Computed values

When tetragonal HfZrRu$_2$Sb$_2$ [#115] is calculated with vdW-DF2, the cell volume is 136.6 Å³ and the number of formula units Z is 1. When trigonal NbZrInC [#164] is calculated with r²SCAN+SOC, the cell volume is 136.5 Å³ and the number of atoms in the cell is 8. We ran r²SCAN+rVV10 on tetragonal Cd$_2$SiS$_4$ [#121] and found that its cell volume is 338.9 Å³ and its number of atoms in the cell is 14. When NbWZr2S8 [P3m1] is calculated with r²SCAN+D3(BJ)-ATM, the cell volume (12 atoms) is 249.0 Å³. When Cu2O(SeO4) [C2/c] is calculated with r2SCAN, the cell volume is 378.6 Å³ and the number of formula units Z is 4. We ran PBEsol on MgZn2CdTe2Se2 [Pm] and found that its cell volume (8 atoms) is 220.7 Å³. We ran r2SCAN on monoclinic Cu$_2$InSeS$_2$ [#9] and found that its cell volume is 498.5 Å³ and its number of atoms in the cell is 24. When monoclinic LaBiO$_4$ [#15] is calculated with r²SCAN+D4, the cell volume (Z = 4) is 353.5 Å³. When cubic Rb$_2$SeF$_6$ [#225] is calculated with PET-MAD-S 1.6 (machine-learned potential), the cell volume (Z = 4) is 622.8 Å³. We ran GFN1-xTB (tight binding) on tetragonal SnSi$_2$ [#119] and found that its cell volume (Z = 4) is 301.7 Å³. We ran HSE06 on monoclinic Zn$_2$BeTe$_3$ [#9] and found that its cell volume (Z = 4) is 637.9 Å³. When tetragonal PdCuZn$_2$ [#123] is calculated with AM05, the cell volume is 52.46 Å³ and the number of formula units Z is 1. When orthorhombic BaSrGaGe [#38] is calculated with LDA, the cell volume (Z = 2) is 240.2 Å³. When B2 VRu [#221] is calculated with revTPSS, the cell volume is 26.44 Å³, the number of atoms in the cell is 2 and the volume per atom is 13.22 Å³. We ran PBEsol on monoclinic Ti$_{10}$TaNb [#12] and found that its cell volume is 404.0 Å³ and its number of formula units Z is 2. We ran r2SCAN on cubic Sr$_2$HoTaO$_6$ [#225] and found that its cell volume is 576.4 Å³, its number of atoms in the cell is 40 and its volume per atom is 14.41 Å³. We ran SevenNet-0 (machine-learned potential) on monoclinic Hf$_4$S$_5$Se$_3$ [#8] and found that its cell volume is 581.9 Å³ and its number of formula units Z is 2. When Fe2Ni2Ir [Pmma] is calculated with r2SCAN, the cell volume is 242.2 Å³ and the number of atoms in the cell is 20. When pilsenite (Bi$_4$Te$_3$) [#166] is calculated with LAK, the cell volume (hexagonal axes) is 829.3 Å³ and the number of formula units Z is 3. When rhombohedral MgTiCl$_6$ [#148] is calculated with HSE06, the cell volume (hexagonal axes, Z = 3) is 556.1 Å³. We ran HISS on monoclinic Sn$_2$InTe$_4$ [#10] and found that its cell volume (7 atoms) is 225.5 Å³. When ZnBe2O3 [Cc] is calculated with r²SCANh, the cell volume (Z = 4) is 196.6 Å³ and the volume per atom is 8.190 Å³. When tetragonal Sc$_6$HfZrCu$_4$ [#139] is calculated with HSE06, the cell volume is 468.7 Å³ and the number of formula units Z is 2. We ran PET-OMat-S (machine-learned potential) on Co3Cu3Sn2 [R3m] and found that its cell volume (hexagonal axes, Z = 3) is 329.3 Å³.